First-principles data

At the DFT (r2SCAN) level, Ce2Ni2In (space group P4/mbm) (remark: metallic, and in good metals electrons carry most of the heat) shows a bulk over shear modulus of 2.73, a longitudinal sound speed of 4.01 km/s, a transverse sound speed of 1.99 km/s, a mean sound speed of 2.23 km/s, a Debye temperature of 244 K and a minimum lattice thermal conductivity of 0.60 W/(m K).
At the DFT (r2SCAN) level, Ba3ZnSn3 (space group C2/m) (remark: metallic, and in good metals electrons carry most of the heat) shows a bulk over shear modulus of 1.62, a longitudinal sound speed of 3.25 km/s, a transverse sound speed of 1.89 km/s, a mean sound speed of 2.10 km/s, a Debye temperature of 190 K and a minimum lattice thermal conductivity of 0.36 W/(m K).
At the DFT (r2SCAN) level, Y6GeAs2S3 (space group C2/m) (remark: metallic, and in good metals electrons carry most of the heat) shows a bulk over shear modulus of 1.47, a longitudinal sound speed of 5.62 km/s, a transverse sound speed of 3.36 km/s, a mean sound speed of 3.72 km/s, a Debye temperature of 388 K and a minimum lattice thermal conductivity of 0.84 W/(m K).
According to DFT (r2SCAN), ZrTiCoIr (space group F-43m) (remark: metallic, and in good metals electrons carry most of the heat) has a bulk over shear modulus of 2.71, a longitudinal sound speed of 5.14 km/s, a transverse sound speed of 2.56 km/s, a mean sound speed of 2.87 km/s, a Debye temperature of 340 K and a minimum lattice thermal conductivity of 0.90 W/(m K).
According to DFT (r2SCAN), Sc2MnGe2 (space group P4/mbm) (remark: metallic, and in good metals electrons carry most of the heat) has a bulk over shear modulus of 1.28, a longitudinal sound speed of 5.86 km/s, a transverse sound speed of 3.63 km/s, a mean sound speed of 4.00 km/s, a Debye temperature of 453 K and a minimum lattice thermal conductivity of 1.1 W/(m K).
At the r2SCAN+rVV10 level, CsCuPuS3 (space group Cmcm) shows a bulk over shear modulus of 1.63, a longitudinal sound speed of 3.45 km/s, a transverse sound speed of 2.00 km/s, a mean sound speed of 2.22 km/s, a Debye temperature of 224 K and a minimum lattice thermal conductivity of 0.47 W/(m K).
At the DFT (r2SCAN) level, MgRuGe2 (space group Cmcm) (remark: metallic, and in good metals electrons carry most of the heat) shows a bulk over shear modulus of 1.67, a longitudinal sound speed of 5.48 km/s, a transverse sound speed of 3.16 km/s, a mean sound speed of 3.51 km/s, a Debye temperature of 415 K and a minimum lattice thermal conductivity of 1.0 W/(m K).
According to DFT (r2SCAN), BaAg2TiS4 (space group I222) has a bulk over shear modulus of 2.79, a longitudinal sound speed of 3.65 km/s, a transverse sound speed of 1.80 km/s, a mean sound speed of 2.02 km/s, a Debye temperature of 208 K and a minimum lattice thermal conductivity of 0.48 W/(m K).
According to r2SCAN+rVV10, Bi4In2S9 (space group P-3c1) has a bulk over shear modulus of 3.50, a longitudinal sound speed of 4.14 km/s, a transverse sound speed of 1.88 km/s, a mean sound speed of 2.12 km/s, a Debye temperature of 215 K and a minimum lattice thermal conductivity of 0.51 W/(m K).
At the DFT (r2SCAN) level, Y5Rh4Ir (space group P4/mmm) (remark: metallic, and in good metals electrons carry most of the heat) shows a bulk over shear modulus of 3.66, a longitudinal sound speed of 4.34 km/s, a transverse sound speed of 1.94 km/s, a mean sound speed of 2.19 km/s, a Debye temperature of 241 K and a minimum lattice thermal conductivity of 0.62 W/(m K).
At the DFT (r2SCAN) level, NbCrFe (space group Amm2) (remark: metallic, and in good metals electrons carry most of the heat) shows a bulk over shear modulus of 2.38, a longitudinal sound speed of 5.85 km/s, a transverse sound speed of 3.04 km/s, a mean sound speed of 3.40 km/s, a Debye temperature of 423 K and a minimum lattice thermal conductivity of 1.2 W/(m K).
According to r2SCAN+rVV10, Y4Se3 (space group R-3m) (remark: metallic, and in good metals electrons carry most of the heat) has a bulk over shear modulus of 2.04, a longitudinal sound speed of 4.68 km/s, a transverse sound speed of 2.55 km/s, a mean sound speed of 2.84 km/s, a Debye temperature of 287 K and a minimum lattice thermal conductivity of 0.63 W/(m K).
At the DFT (r2SCAN) level, La3Rh2 (space group R-3) (remark: metallic, and in good metals electrons carry most of the heat) shows a bulk over shear modulus of 5.00, a longitudinal sound speed of 3.05 km/s, a transverse sound speed of 1.21 km/s, a mean sound speed of 1.37 km/s, a Debye temperature of 137 K and a minimum lattice thermal conductivity of 0.34 W/(m K).
At the DFT (r2SCAN) level, Ti5Rh6Ge (space group P2/m) (remark: metallic, and in good metals electrons carry most of the heat) shows a bulk over shear modulus of 2.58, a longitudinal sound speed of 5.96 km/s, a transverse sound speed of 3.01 km/s, a mean sound speed of 3.38 km/s, a Debye temperature of 412 K and a minimum lattice thermal conductivity of 1.1 W/(m K).
According to DFT (r2SCAN), V2N (space group Pbcn) (remark: metallic, and in good metals electrons carry most of the heat) has a bulk over shear modulus of 1.84, a longitudinal sound speed of 8.89 km/s, a transverse sound speed of 4.99 km/s, a mean sound speed of 5.55 km/s, a Debye temperature of 760 K and a minimum lattice thermal conductivity of 2.2 W/(m K).
According to DFT (r2SCAN), Nb6FePt (space group Pm-3) (remark: metallic, and in good metals electrons carry most of the heat) has a bulk over shear modulus of 2.11, a longitudinal sound speed of 5.70 km/s, a transverse sound speed of 3.07 km/s, a mean sound speed of 3.43 km/s, a Debye temperature of 397 K and a minimum lattice thermal conductivity of 1.0 W/(m K).
According to DFT (r2SCAN), Cr2CoIr5 (space group Amm2) (remark: metallic, and in good metals electrons carry most of the heat) has a bulk over shear modulus of 1.62, a longitudinal sound speed of 5.09 km/s, a transverse sound speed of 2.96 km/s, a mean sound speed of 3.28 km/s, a Debye temperature of 411 K and a minimum lattice thermal conductivity of 1.1 W/(m K).
According to DFT (r2SCAN), ScZnGaGe (space group Pmmm) (remark: metallic, and in good metals electrons carry most of the heat) has a bulk over shear modulus of 2.41, a longitudinal sound speed of 4.61 km/s, a transverse sound speed of 2.38 km/s, a mean sound speed of 2.67 km/s, a Debye temperature of 310 K and a minimum lattice thermal conductivity of 0.79 W/(m K).
At the r2SCAN+U level, aeschynite-type YCrWO6 shows a bulk over shear modulus of 1.83, a longitudinal sound speed of 6.80 km/s, a transverse sound speed of 3.83 km/s, a mean sound speed of 4.26 km/s, a Debye temperature of 563 K and a minimum lattice thermal conductivity of 1.6 W/(m K).
At the DFT (r2SCAN) level, Co2Sn3 (space group P63/mmc) (remark: metallic, and in good metals electrons carry most of the heat) shows a bulk over shear modulus of 1.80, a longitudinal sound speed of 4.44 km/s, a transverse sound speed of 2.51 km/s, a mean sound speed of 2.79 km/s, a Debye temperature of 312 K and a minimum lattice thermal conductivity of 0.74 W/(m K).
According to r2SCAN+rVV10, La2N (space group R-3m) (remark: metallic, and in good metals electrons carry most of the heat) has a bulk over shear modulus of 2.86, a longitudinal sound speed of 3.38 km/s, a transverse sound speed of 1.65 km/s, a mean sound speed of 1.85 km/s, a Debye temperature of 186 K and a minimum lattice thermal conductivity of 0.42 W/(m K).
According to DFT (r2SCAN), La8Ir2Pt3 (space group C2/m) (remark: metallic, and in good metals electrons carry most of the heat) has a bulk over shear modulus of 2.13, a longitudinal sound speed of 2.61 km/s, a transverse sound speed of 1.40 km/s, a mean sound speed of 1.56 km/s, a Debye temperature of 146 K and a minimum lattice thermal conductivity of 0.29 W/(m K).
According to DFT (r2SCAN), La2Au6Al (space group P-3m1) (remark: metallic, and in good metals electrons carry most of the heat) has a bulk over shear modulus of 4.13, a longitudinal sound speed of 3.22 km/s, a transverse sound speed of 1.38 km/s, a mean sound speed of 1.56 km/s, a Debye temperature of 166 K and a minimum lattice thermal conductivity of 0.43 W/(m K).
According to DFT (r2SCAN), Sr2Mg3Rh2 (space group C2/m) (remark: metallic, and in good metals electrons carry most of the heat) has a bulk over shear modulus of 2.01, a longitudinal sound speed of 4.16 km/s, a transverse sound speed of 2.28 km/s, a mean sound speed of 2.54 km/s, a Debye temperature of 262 K and a minimum lattice thermal conductivity of 0.58 W/(m K).